DFT results

| formula | symmetry | theory | result |
|---|---|---|---|
| calcite-type GaBO<sub>3</sub> | - | r²SCAN | unit cell volume (hexagonal axes) 257.1 Å³; number of atoms in the cell 30 |
| BaAg2Se2 | P-3m1 | vdW-DF2 | unit cell volume 150.1 Å³; number of atoms in the cell 5 |
| BaIr<sub>4</sub>Se<sub>8</sub> | #12 | r²SCAN | volume of the unit cell 558.0 Å³; number of atoms in the cell 26; volume per atom 21.46 Å³ |
| Eu2AsBr | R-3m | GGA-PBE | unit cell volume (hexagonal axes) 366.7 Å³; number of formula units Z 3 |
| Mg<sub>3</sub>La<sub>3</sub>Ir<sub>2</sub>Au | #189 | r²SCAN | cell volume 208.8 Å³; number of atoms in the cell 9 |
| 2H-AlN | - | r²SCAN | volume of the unit cell (Z = 2) 41.52 Å³ |
| Cd<sub>3</sub>In<sub>2</sub>SiO<sub>8</sub> | #8 | SevenNet-0 (machine-learned potential) | cell volume 381.5 Å³; number of formula units Z 2 |
| LaAlGe | #109 | GGA-PBEsol | conventional cell volume 273.8 Å³; number of atoms in the cell 12 |
| AgO | #131 | SevenNet-l3i5 (machine-learned potential) | unit cell volume (Z = 2) 60.92 Å³ |
| RuPd | #123 | GGA-PBE | conventional cell volume (2 atoms) 28.93 Å³; volume per atom 14.46 Å³ |
| FeIr<sub>4</sub>Si<sub>2</sub> | #166 | PET-OMat-S (machine-learned potential) | cell volume V (hexagonal axes, Z = 3) 296.4 Å³ |
| Li<sub>2</sub>MgGeTe<sub>4</sub> | #82 | DFT-LDA | conventional cell volume 480.9 Å³; number of atoms in the cell 16 |